First-principles data

HSE06 + SOC gives conduction electrons in half-Heusler ScNiBi a Seebeck coefficient at 900 K (doping 1e+18 per cm³) of -16 μV/K, a Seebeck coefficient at 900 K (doping 1e+19 per cm³) of -38 μV/K, a Seebeck coefficient at 900 K (doping 1e+20 per cm³) of -187 μV/K and a Seebeck coefficient at 900 K (doping 1e+21 per cm³) of -132 μV/K.
r2SCAN predicts that a neutral Ca vacancy in Ca3Al2N4 (space group C2/c) (site 4e at 0 0.1 0.25, Ca-rich) has a unrelaxed formation energy of 6.66 eV.
DD-RSH-CAM predicts that Mg in an interstitial position in baddeleyite-type hafnia (remark: further charges may be stable) has a zero phonon line (hole capture at charge +1) of 5.82 eV, a relaxation energy (hole capture at charge +1) of 0.99 eV, an emission peak if radiative (hole capture at charge +1) of 4.83 eV and an emission width at 300 K (hole capture at charge +1) of 0.65 eV.
r2SCAN predicts that the niobium vanadium carbide NbV2C (space group #63) has a resistivity rise at 300 K of 0.43 % per K, a resistivity at 77 K of 1.1 μΩ cm, a resistivity of 8nm wire along best of three axes at 300 K of 31 μΩ cm, a current weighted mean free path at 300 K of 8.8 nm, a Drude lifetime at 300 K of 19 fs and an electronic thermal conductivity by Wiedemann Franz at 300 K of 45 W/(m K).
r2SCAN predicts that Eu2Ni2Al3 (space group C2/m) has a plasma frequency of 3.52 eV, a rms Fermi velocity of 3.51 ×10⁵ m/s, a resistivity times mean free path of 15.9 ×10⁻¹⁶ Ω m², a lowest plasma frequency of 2.90 eV, a highest plasma frequency of 4.45 eV and a resistivity times mean free path along best axis of 10.9 ×10⁻¹⁶ Ω m².
r2SCAN gives intermetallic CaInGa4 (space group #191) a mean Bader basin volume (Ca) of 14.4 Å³, a mean Bader basin volume (In) of 21.5 Å³ and a mean Bader basin volume (Ga) of 21.9 Å³.
r2SCAN gives In2Ga7 (space group P-31m) a plasma frequency of 9.29 eV, a rms Fermi velocity of 14.0 ×10⁵ m/s, a resistivity times mean free path of 8.39 ×10⁻¹⁶ Ω m², a lowest plasma frequency of 8.50 eV, a highest plasma frequency of 9.66 eV and a resistivity times mean free path along best axis of 7.92 ×10⁻¹⁶ Ω m².
HSE06 + SOC predicts that In0.5625Ga0.4375As0.875P0.125/In0.25Al0.75As on InP(001) has an electron barrier from the first layer into the second of 0.770 eV, a hole barrier from the first layer into the second of 0.276 eV, a theoretical first layer's gap of 0.707 eV and a theoretical second layer's gap of 1.75 eV.
r2SCAN predicts that intermetallic Hf2Hg (space group #139) has a states at the Fermi level per eV per atom of its element (Hf 5d) of 0.74 and a states at the Fermi level per eV per atom of its element (Hg 5d) of 0.037.
r2SCAN predicts that the strontium calcium yttrium sulfide Sr2CaYS4 (space group #10) has a colour CIELAB (L*) of 29, a colour CIELAB (a*) of -3, a colour CIELAB (b*) of -16 and a colour CIELAB (C*) of 16.
r²SCAN+rVV10 gives C13H7F4N (space group Pc) an electron density of states mass of 4.4 m_e, an effective density of conduction states at 300 K of 2.3e+20 per cm³, a distance to the next conduction band of 0.00 eV, a hole mass of 2.4 m_e, a hole density of states mass of 3.3 m_e and an effective density of valence states at 300 K of 1.5e+20 per cm³.
PET-OMat-S (machine-learned potential) predicts that defect chalcopyrite mercury gallium selenide (space group #82) (+2% [001] uniaxial strain) has an energy relative to the unstrained cell of 0.995 meV/atom and a uniaxial stress, positive in tension of 0.605 GPa.
HSE06 gives NaCa4(BO3)3 (space group #40) a theoretical least direct gap of 5.91 eV and a theoretical band gap with spin-orbit coupling of 5.91 eV.
r2SCAN predicts that Y3NS3 (space group #62) has a distance to the next valence band of 0.00 eV.
r2SCAN predicts that Al at the Ta position in barium strontium tantalum oxide Ba3SrTa2O9 (space group #164) (site fraction 1/4) has a net spin moment of the cell of 2 μB and a largest spin moment on one atom of 0.594 μB.
r²SCAN+rVV10 gives C22H8I2O2 (space group P21/c) a nearest neighbours (C–H) of 1.08 Å, a nearest neighbours (C–O) of 1.23 Å, a nearest neighbours (C–C) of 1.37 Å and a nearest neighbours (C–I) of 2.10 Å.